crystal & space group & theory & magnetic moment [μB/formula unit] \\
\hline
trigonal FeTlTeO$_{6}$ & P$\bar{3}$1c & r2SCAN+U & 0.00 \\
orthorhombic ferric chloride & Imm2 & HSE06+D3 & 0.00 \\